PBE run on Sc2Nb3 in I4/mmm, No. 139 finished: cell volume = 203.3 Å³, number of formula units Z = 2
HSE12s run on FePdAl2 in P4/mmm, No. 123 finished: unit cell volume = 50.23 Å³, number of formula units Z = 1
PBE run on SrAl2TiO6 in P-3m1, No. 164 finished: unit cell volume = 116.2 Å³, number of formula units Z = 1
r2SCAN run on Th2Au3Ga in Pmm2, No. 25 finished: conventional cell volume (6 atoms) = 136.0 Å³, volume per atom = 22.66 Å³
PBE run on AlBN2 in P3m1, No. 156 finished: cell volume = 33.33 Å³, number of atoms in the cell = 4, volume per atom = 8.333 Å³
r2SCAN run on Rb2Sn2Te3 in I213 finished: unit cell volume (Z = 4) = 1391 Å³
HSE06 run on In4N3Sb in Pm, No. 6 finished: cell volume (Z = 1) = 154.0 Å³
LDA run on Y2CdSe4 in Fd-3m, No. 227 finished: volume of the conventional unit cell = 1512 Å³, number of formula units Z = 8
r2SCAN run on Ba2Ge in Fm-3m, No. 225 finished: unit-cell volume = 514.4 Å³, number of formula units Z = 4
r2SCAN run on NaCl-type AlP finished: volume of the unit cell = 129.1 Å³, number of formula units Z = 4, volume per atom = 16.14 Å³
r2SCAN run on Zn2GaAsS2 in Imm2, No. 44 finished: unit cell volume (36 atoms) = 743.0 Å³
WC run on AuGeBi in P3m1 finished: conventional cell volume = 70.47 Å³, number of formula units Z = 1, volume per atom = 23.49 Å³
PET-OMAD-S+D3(BJ) (machine-learned potential) run on InAl3Ga2Te3Se3 in Cm, No. 8 finished: unit cell volume (Z = 2) = 629.3 Å³
PBEsol run on TaMo2CN2 in P-6m2, No. 187 finished: cell volume = 61.43 Å³, number of formula units Z = 1
r2SCAN+rVV10 run on C8H7N3O2 in P-1, No. 2 finished: conventional cell volume (40 atoms) = 372.0 Å³
PBEsol run on WTa3 in Cmmm, No. 65 finished: unit cell volume = 136.6 Å³, number of formula units Z = 2, volume per atom = 17.08 Å³
HSE06 run on GaAlNP in R3m, No. 160 finished: volume of the unit cell (hexagonal axes) = 367.2 Å³, number of formula units Z = 6
PBEsol run on Zr6MnIn2 in P-62m, No. 189 finished: conventional cell volume = 187.6 Å³, number of atoms in the cell = 9
TM run on VNi2Si2 in I4/mmm finished: unit cell volume = 121.3 Å³, number of formula units Z = 2
PET-OMat-S (machine-learned potential) run on beta-PtTi finished: unit cell volume = 32.05 Å³, number of atoms in the cell = 2
WC run on WRuNi2 in I4/mmm, No. 139 finished: unit cell volume = 99.63 Å³, number of formula units Z = 2
LDA run on L12 Cu3Al finished: volume of the conventional unit cell = 46.31 Å³, number of atoms in the cell = 4
PET-OMat-S (machine-learned potential) run on CuCo5 in P-62m, No. 189 finished: unit cell volume (Z = 1) = 65.75 Å³
PBE run on Ba2OTe2 in Immm, No. 71 finished: volume of the conventional unit cell = 337.2 Å³, number of formula units Z = 2, volume per atom = 33.72 Å³